SiO2 (Ima2, #46) by DFT (r2SCAN) -> energy above hull (E_hull) 17 meV atom⁻¹, cohesive energy 6.45 eV/atom, ρ 1.86 g/cc; vs measured: SiO2 (amorphous, fused silica): density = 2.21 g/cm³ (298 K); SiO2 (phase not stated): cohesive energy = 433 kcal/mol
La5Ru2Sn (I4/mcm) by DFT (r2SCAN) -> V_zz(Ru) -2.11 ×10²¹ V/m², asymmetry parameter of the electric field gradient at Ru 0.42, modulus of the ruthenium nuclear quadrupole coupling e²Qq/h 23.4 MHz, highest ν_NQR(Ru) 6.80 MHz, V_zz(Sn) -3.42 ×10²¹ V/m², asymmetry parameter of the electric field gradient at Sn 0.00
SrCa2MnCl8 (P2/m, #10) by r2SCAN+U+rVV10 -> Mn–Cl nearest-neighbor distance 2.54 Å, Ca–Cl nearest-neighbor distance 2.73 Å, Sr–Cl nearest-neighbor distance 2.84 Å
SrPd2Al2 (I4/mmm, #139) by DFT (r2SCAN) -> CIELAB lightness 91, redness (a*) -3, b* value 14, chroma C* 14
C6H6Cl2CuN4 (P-1, #2) by hybrid DFT (HSE06) -> maximum absolute local magnetic moment on Cu (atomic-sphere integration) 0.68 μB
MnAlBSnO6 (R3, #146), using the HgAlBSnO6 cell parameters by hybrid DFT (HSE06) (remark: doubtful: a control may not isolate what it is meant to, or may not be quite as described) -> computed band gap 3.12 eV
hexagonal GeSb4Te7 (P-3m1, #164), conduction-band electrons by r2SCAN with spin–orbit coupling (remark: The undoped crystal's own electrons and holes change the coefficient by 10 μV/K or more up to 10¹⁸ per cm³ at 300 K, up to 10¹⁹ at 600 K and up to 10²⁰ at 900 K, and the second set's often at heavier doping and lower temperature too. Those values, of which some even have their sign reversed, hang on the gap, and on giving electrons and holes the same relaxation time. r2SCAN usually makes a gap too narrow. HSE06 gives these bands a gap of 0.10 eV) -> Seebeck coefficient S at T = 300 K and doping concentration 1e+19 cm⁻³ -123 μV K⁻¹, Seebeck coefficient S at T = 300 K and doping concentration 1e+20 cm⁻³ -55 μV K⁻¹
rambergite (MnS), (10-10) surface, MnS-terminated, with MnS beneath by DFT (r2SCAN) -> atom-projected moment m of the Mn atoms closest to the surface 4.06 μB
K (Im-3m, #229) by DFT (r2SCAN) -> rms vibrational amplitude of potassium along a single axis at T = 0 K 0.101 Å
Ag4Li2InGa (P4/mmm) by DFT-PBEsol -> elastic Debye temperature θ_D 247.8 K
KTaSi2O7 (P4/mbm, #127) by DFT (r2SCAN) -> computed band gap 4.24 eV
Ag2Au (I4/mmm, #139) by PET-OMat-S (machine-learned potential) -> atomic volume 17.8 Å^3/atom
Mo3Ir (Pm-3n) by DFT (r2SCAN) (remark: has imaginary modes) -> frequency of the most unstable phonon mode -47 cm-1, largest phonon frequency in the Brillouin zone 272 cm-1
Cd3Ge3S2Se2Te2 (Cm) by SG4 -> atomic volume 22.4 Å^3/atom
Sr2LaTaO6 (C2/m, #12) by DFT (r2SCAN) -> V_zz(Sr) -5.73 ×10²¹ V/m², asymmetry parameter of the electric field gradient at Sr 0.75, modulus of the strontium nuclear quadrupole coupling e²Qq/h 42.2 MHz, highest ν_NQR(Sr) 6.71 MHz, V_zz(La) -11.0 ×10²¹ V/m², asymmetry parameter of the electric field gradient at La 0.10
KMgP (P4/nmm, #129), p-type carriers by r2SCAN with spin–orbit coupling -> Seebeck coefficient S at T = 900 K and doping concentration 1e+18 cm⁻³ 789 μV K⁻¹, Seebeck coefficient S at T = 900 K and doping concentration 1e+19 cm⁻³ 591 μV K⁻¹, Seebeck coefficient S at T = 900 K and doping concentration 1e+20 cm⁻³ 394 μV K⁻¹, Seebeck coefficient S at T = 900 K and doping concentration 1e+21 cm⁻³ 203 μV K⁻¹
In2TeSe2 (I41md) by r2SCAN+rVV10 -> modulus of rigidity (G) 12 GPa, elastic modulus (E) 29 GPa
Ca2ZnN2(001)/orthorhombic perovskite BaTiO3(100) heterojunction by r2SCAN+rVV10 with HSE06 band edges -> hole barrier from Ca2ZnN2 into BaTiO3 1.73 eV, electron barrier from BaTiO3 into Ca2ZnN2 -0.19 eV
KNbPSe5 (C2/m, #12) by r2SCAN+rVV10 -> m_e*[010] 0.92 m₀, electron mass 7° off the [10−1] direction 1.0 m₀, effective mass of electrons at an angle of 25° to the normal of the ab plane 5.5 m₀
Fe3Si(110)/LaTaO4(100) interface by r2SCAN+rVV10 -> shortest distance across the interface 1.96 Å, dipole-induced potential shift at the interface 2.17 eV
PtZn2 (Cmcm, #63) by DFT (r2SCAN) -> DOS at E_F 0.22 per eV per atom
Na3SnCl6 (R3, #146) by r2SCAN+rVV10 -> largest sphere-integrated spin magnetisation 0.26 μB
Ba8Zn2In3 (P2/m, #10) by DFT (r2SCAN) -> N_5d(E_F) of Ba in states/(eV·Ba atom) 0.62, N_3d(E_F) of Zn in states/(eV·Zn atom) 0.004, N_5s(E_F) of In in states/(eV·In atom) 0.037, N_5p(E_F) of In in states/(eV·In atom) 0.66
NiMn2Se3 (P21/m, #11) by r2SCAN+rVV10 -> N_3d(E_F) of Ni in states/(eV·Ni atom) 0.81, N_3d(E_F) of Mn in states/(eV·Mn atom) 0.17, N_4p(E_F) of Se in states/(eV·Se atom) 0.30
Ag2CuAsS4 (I-4, #82) by DFT (r2SCAN) (remark: signs depend on the cell's orientation) -> e14 component of the piezoelectric stress tensor 0.45 C m⁻², e15 component of the piezoelectric stress tensor 0.00 C m⁻², e31 component of the piezoelectric stress tensor -0.01 C m⁻², e36 component of the piezoelectric stress tensor 0.13 C m⁻²
Cs2NaErF6 double perovskite, p-type carriers by hybrid DFT (HSE06) (remark: The holes are so heavy that they may hop rather than move in bands, which the calculation assumes) -> Seebeck coefficient S at T = 300 K and doping concentration 1e+18 cm⁻³ 890 μV K⁻¹, Seebeck coefficient S at T = 300 K and doping concentration 1e+19 cm⁻³ 691 μV K⁻¹, Seebeck coefficient S at T = 300 K and doping concentration 1e+20 cm⁻³ 493 μV K⁻¹, Seebeck coefficient S at T = 300 K and doping concentration 1e+21 cm⁻³ 296 μV K⁻¹
CrRu4Ga3 (I4/mmm, #139) by DFT (r2SCAN) -> Re ε_r at 633 nm wavelength 4.1, imaginary dielectric function ε_2(633 nm) 21
Zn3TeSe2 (Cc, #9) by r2SCAN+rVV10 -> specific heat capacity at constant volume c_V (T = 298 K) 0.296 kJ/(kg K)
SrZrRh2 (P4/mmm, #123) by DFT (r2SCAN) -> Im ε_inter at ħω = 3 eV 11, Im ε_inter at ħω = 5 eV 9.8
Ba2SrTeO6 (R-3, #148) by DFT-PBEsol -> E_form -2.46 eV/atom
Ca2MgNi16 (R3m, #160) by DFT (r2SCAN) -> resistivity–mean free path product along the worst axis 17.0 ×10⁻¹⁶ Ω m², transport spin polarization 68 %
Rb2Ge2S5 (C2/c) by r2SCAN+rVV10 -> bulk modulus B_0 17 GPa